## PdAs₂(100)/CuCrO₂(11̄02) stack
r2SCAN+rVV10 results
remark: this method failed a lab check: work of separation
work of separation: 1.10 J/m²

## KH(110)/CsAgO(110) stack
r2SCAN+rVV10 results
work of separation: 0.512 J/m²
shortest distance across: 2.71 Å
interface dipole: 0.311 eV

## P63/mmc CaIn2P2(0001) on I-42d CuBS2(110)
r2SCAN+rVV10 results
work of separation: 0.982 J/m²
shortest distance across: 2.33 Å
interface dipole: -0.161 eV

## P21/c MoO2(10-1) on P63/mmc Lu(10-10)
r2SCAN+rVV10 results
work of separation: 4.27 J/m²
shortest distance across: 2.08 Å
contact potential: 1.25 eV

## Al(111) on an AlF₃(011̄2) substrate
r2SCAN+rVV10 results
remark: this method failed a lab check: a work of adhesion's change between two substrates
work of separation: 0.500 J/m²
work of adhesion (at most twice the metal's surface energy): 0.498 J/m²
contact angle: 121 degrees

## Sr₃SnO(110)/TaN(112̄0) [P6̄m2] stack
r2SCAN+rVV10 results
work of separation: 1.68 J/m²
shortest distance across: 2.45 Å
contact potential: -2.79 eV

## AgScSe₂(101̄4)/Cd₂GeAs₄(001) stack
r2SCAN+rVV10 results
work of separation: 0.70 J/m²
shortest distance across: 2.61 Å
interface dipole: 0.29 eV

## Ti(101̄0)/RuSi(100) stack
r2SCAN+rVV10 results
remark: this method failed a lab check: work of separation
work of separation: 4.58 J/m²

## P-3m1 BaMg2P2(0001) on P-3m1 MgAl2C2(0001), fit 2
r2SCAN+rVV10 results
work of separation: 0.848 J/m²
shortest distance across: 2.28 Å
interface dipole: -0.228 eV

## PtCoO₂(0001)/K₂Te(111) stack
r2SCAN+rVV10 results
remark: this method failed a lab check: work of separation
work of separation: 1.63 J/m²

## PbSb₂O₆(101̄1)/hexagonal CdS(101̄0) stack
r2SCAN+rVV10 results
work of separation: 0.651 J/m²
shortest distance across: 1.64 Å
interface dipole: 0.195 eV

## In₆WO₁₂(0001)/AlAsO₄(0001) stack
r2SCAN+rVV10 results
work of separation: 1.35 J/m²
shortest distance across: 1.72 Å
interface dipole: -1.38 eV